{"formula": "tetragonal Ti-Co-Ir compound TiCoIr₂", "sg": "No. 123", "xc": "r²SCAN", "mean spins with what they induce (Co) [μB]": 1.31}
{"formula": "NaCa3OsO6", "sg": "R-3c", "xc": "r²SCAN", "mean spins with what they induce (Os) [μB]": 2.91}
{"formula": "trigonal ScTiRuO₆ (scandium titanium ruthenium oxide)", "sg": "No. 163", "xc": "r²SCAN", "mean spins with what they induce (Ru) [μB]": 2.92}
{"formula": "monoclinic HgMnBr₃ (mercury manganese bromide)", "sg": "No. 12", "xc": "r²SCAN+U+rVV10", "mean spins with what they induce (Mn) [μB]": 5}
{"formula": "trigonal Rb₃AgCd₂F₉ (rubidium silver cadmium fluoride)", "sg": "No. 164", "xc": "r²SCAN", "mean spins with what they induce (Ag) [μB]": 1}
{"formula": "rhombohedral CoMnN₂ (cobalt manganese nitride)", "sg": "No. 160", "xc": "r²SCAN", "mean spins with what they induce (Co) [μB]": 2.29, "mean spins with what they induce (Mn) [μB]": 2.29}
{"formula": "ZnPdScO4", "sg": "C2/c", "xc": "r²SCAN", "mean spins with what they induce (Pd) [μB]": 1}
{"formula": "tetragonal Ni₂O₅S", "sg": "No. 141", "xc": "r²SCAN+U", "mean spins with what they induce (Ni) [μB]": 2}
{"formula": "monoclinic K₃Na₂IrO₆ (potassium sodium iridium oxide)", "sg": "No. 12", "xc": "r²SCAN", "mean spins with what they induce (Ir) [μB]": 1.98}
{"formula": "Mn2SnS6", "sg": "C2/m", "xc": "r²SCAN+rVV10", "mean spins with what they induce (Mn) [μB]": 3}
{"formula": "triclinic Ca₂MnTaO₆ (calcium manganese tantalum oxide)", "sg": "No. 2", "xc": "r²SCAN+U", "mean spins with what they induce (Mn) [μB]": 4}
{"formula": "orthorhombic NiAuF (nickel gold fluoride)", "sg": "No. 36", "xc": "r²SCAN", "mean spins with what they induce (Ni) [μB]": 1.52}
{"formula": "orthorhombic SrFeN₃ (strontium iron nitride)", "sg": "No. 63", "xc": "r²SCAN", "mean spins with what they induce (Fe) [μB]": 2.31}
{"formula": "trigonal Rb₃LiMn₂Cl₉ (rubidium lithium manganese chloride)", "sg": "No. 164", "xc": "r²SCAN", "mean spins with what they induce (Mn) [μB]": 4.49}
{"formula": "monoclinic SrAg₂NiF₆ (strontium silver nickel fluoride)", "sg": "No. 14", "xc": "r²SCAN+U", "mean spins with what they induce (Ni) [μB]": 2}
{"formula": "orthorhombic ScCr₂C₂ (scandium chromium carbide)", "sg": "No. 70", "xc": "r²SCAN", "remark": "The state that began with all its spins parallel has moments of quite other sizes, and lies 8.2 meV per spin above this order in r2SCAN, which is far more than in the model. So its spins don't follow the model, and none of these values can be relied on", "mean spins with what they induce (Cr) [μB]": 0.92}
{"formula": "monoclinic NaLi₆IrO₆ (sodium lithium iridium oxide)", "sg": "No. 12", "xc": "r²SCAN", "mean spins with what they induce (Ir) [μB]": 2}
{"formula": "trigonal FeO₆RbTe", "sg": "No. 149", "xc": "r²SCAN+U", "mean spins with what they induce (Fe) [μB]": 3}
{"formula": "triclinic CrVMoO₇ (chromium vanadium molybdenum oxide)", "sg": "No. 2", "xc": "r²SCAN+U", "mean spins with what they induce (Cr) [μB]": 3}
{"formula": "FrRuF6", "sg": "R-3m", "xc": "r²SCAN", "mean spins with what they induce (Ru) [μB]": 3}
{"formula": "TiCrGe", "sg": "Pnma", "xc": "r²SCAN", "mean spins with what they induce (Cr) [μB]": 2.09}
{"formula": "monoclinic KLiRu₂O₈ (potassium lithium ruthenium oxide)", "sg": "No. 12", "xc": "r²SCAN", "mean spins with what they induce (Ru) [μB]": 1}
{"formula": "monoclinic Nd₂MgRuO₆ (neodymium magnesium ruthenium oxide)", "sg": "No. 14", "xc": "r²SCAN", "mean spins with what they induce (Ru) [μB]": 2}
{"formula": "triclinic PbRuF₇ (lead ruthenium fluoride)", "sg": "No. 2", "xc": "r²SCAN+rVV10", "mean spins with what they induce (Ru) [μB]": 3}
{"formula": "Sr3Fe2PdO9", "sg": "P-3m1", "xc": "r²SCAN", "mean spins with what they induce (Fe) [μB]": 4.03}
{"formula": "monoclinic GaMnO₆Te", "sg": "No. 15", "xc": "r²SCAN+U", "mean spins with what they induce (Mn) [μB]": 4}
{"formula": "tetragonal V-Co-Ni compound VCoNi₂", "sg": "No. 123", "xc": "r²SCAN", "mean spins with what they induce (V) [μB]": 0.71, "mean spins with what they induce (Co) [μB]": 0.60}
{"formula": "tetragonal ZrTaVO₆ (zirconium tantalum vanadium oxide)", "sg": "No. 102", "xc": "r²SCAN+U", "mean spins with what they induce (V) [μB]": 2}
{"formula": "trigonal SrSnVF₆ (strontium tin vanadium fluoride)", "sg": "No. 163", "xc": "r²SCAN+U", "mean spins with what they induce (V) [μB]": 3}
{"formula": "tetragonal Al₂CrIr₂MnTi₂", "sg": "No. 115", "xc": "r²SCAN", "mean spins with what they induce (Cr) [μB]": 3.31}
{"formula": "hexagonal Y-Sc-Co-In compound Y₃Sc₃CoIn₂", "sg": "No. 189", "xc": "r²SCAN", "mean spins with what they induce (Co) [μB]": 2.13}
{"formula": "rhombohedral MgNiCo₃O₈ (magnesium nickel cobalt oxide)", "sg": "No. 166", "xc": "r²SCAN+U", "mean spins with what they induce (Ni) [μB]": 2, "mean spins with what they induce (Co) [μB]": 1}